| compound | symmetry | functional | volume of the conventional unit cell [Å³] | number of atoms in the cell |
|---|---|---|---|---|
| intermetallic Mn7Ir2Ga | I41/amd, tetragonal | r2SCAN | 564.0 | 40 |